Be$_2$(AsO$_4$)(OH)·2H$_2$O (space group #14) | r²SCAN+rVV10 | F$_{vib}$(50 K) 166 meV per atom | F$_{vib}$(100 K) 165 meV per atom | F$_{vib}$(200 K) 160 meV per atom | F$_{vib}$(298 K) 150 meV per atom | F$_{vib}$(600 K) 95 meV per atom | F$_{vib}$(1000 K) -21 meV per atom
La$_3$MnGa$_5$O$_{14}$ (space group #150) | r²SCAN+U | F$_{vib}$(50 K) 65 meV per atom | F$_{vib}$(100 K) 63 meV per atom | F$_{vib}$(200 K) 53 meV per atom | F$_{vib}$(298 K) 35 meV per atom | F$_{vib}$(600 K) -56 meV per atom | F$_{vib}$(1000 K) -232 meV per atom
PrOs$_2$B$_2$ (space group #70) | r2SCAN meta-GGA | F$_{vib}$(50 K) 55 meV per atom | F$_{vib}$(100 K) 52 meV per atom | F$_{vib}$(200 K) 37 meV per atom | F$_{vib}$(298 K) 13 meV per atom | F$_{vib}$(600 K) -96 meV per atom | F$_{vib}$(1000 K) -298 meV per atom
SrBr$_2$ (space group #62) | r²SCAN+rVV10 | F$_{vib}$(50 K) 17 meV per atom | F$_{vib}$(100 K) 10 meV per atom | F$_{vib}$(200 K) -20 meV per atom | F$_{vib}$(298 K) -62 meV per atom | F$_{vib}$(600 K) -234 meV per atom | F$_{vib}$(1000 K) -522 meV per atom
InGaO$_3$ (space group #148) | r2SCAN meta-GGA | F$_{vib}$(50 K) 65 meV per atom | F$_{vib}$(100 K) 64 meV per atom | F$_{vib}$(200 K) 56 meV per atom | F$_{vib}$(298 K) 40 meV per atom | F$_{vib}$(600 K) -44 meV per atom | F$_{vib}$(1000 K) -212 meV per atom
Li$_2$(OH)I (space group #62) | r2SCAN meta-GGA | F$_{vib}$(50 K) 103 meV per atom | F$_{vib}$(100 K) 99 meV per atom | F$_{vib}$(200 K) 85 meV per atom | F$_{vib}$(298 K) 64 meV per atom | F$_{vib}$(600 K) -34 meV per atom | F$_{vib}$(1000 K) -217 meV per atom
ScHf$_5$N$_6$ (space group #12) | r2SCAN meta-GGA | F$_{vib}$(50 K) 61 meV per atom | F$_{vib}$(100 K) 59 meV per atom | F$_{vib}$(200 K) 49 meV per atom | F$_{vib}$(298 K) 31 meV per atom | F$_{vib}$(600 K) -62 meV per atom | F$_{vib}$(1000 K) -240 meV per atom
Ag$_3$ZnF$_6$ (space group #14) | r2SCAN meta-GGA | F$_{vib}$(50 K) 34 meV per atom | F$_{vib}$(100 K) 30 meV per atom | F$_{vib}$(200 K) 10 meV per atom | F$_{vib}$(298 K) -20 meV per atom | F$_{vib}$(600 K) -155 meV per atom | F$_{vib}$(1000 K) -392 meV per atom
Zr5Al3N (space group P63/mcm) | r2SCAN meta-GGA | F$_{vib}$(50 K) 41 meV per atom | F$_{vib}$(100 K) 38 meV per atom | F$_{vib}$(200 K) 24 meV per atom | F$_{vib}$(298 K) -1 meV per atom | F$_{vib}$(600 K) -117 meV per atom | F$_{vib}$(1000 K) -330 meV per atom
Ca4P2Te (space group Fd-3m) | r²SCAN+rVV10 | F$_{vib}$(50 K) 32 meV per atom | F$_{vib}$(100 K) 28 meV per atom | F$_{vib}$(200 K) 9 meV per atom | F$_{vib}$(298 K) -21 meV per atom | F$_{vib}$(600 K) -155 meV per atom | F$_{vib}$(1000 K) -392 meV per atom
ErPtSb (space group #216) | r2SCAN meta-GGA | F$_{vib}$(50 K) 21 meV per atom | F$_{vib}$(100 K) 15 meV per atom | F$_{vib}$(200 K) -10 meV per atom | F$_{vib}$(298 K) -47 meV per atom | F$_{vib}$(600 K) -205 meV per atom | F$_{vib}$(1000 K) -474 meV per atom
LiErS$_2$ (space group #166) | r2SCAN meta-GGA | F$_{vib}$(50 K) 35 meV per atom | F$_{vib}$(100 K) 32 meV per atom | F$_{vib}$(200 K) 16 meV per atom | F$_{vib}$(298 K) -10 meV per atom | F$_{vib}$(600 K) -134 meV per atom | F$_{vib}$(1000 K) -357 meV per atom
Sr$_3$Mg$_2$Cu$_2$P$_4$ (space group #164) | r2SCAN meta-GGA | F$_{vib}$(50 K) 35 meV per atom | F$_{vib}$(100 K) 32 meV per atom | F$_{vib}$(200 K) 16 meV per atom | F$_{vib}$(298 K) -11 meV per atom | F$_{vib}$(600 K) -136 meV per atom | F$_{vib}$(1000 K) -360 meV per atom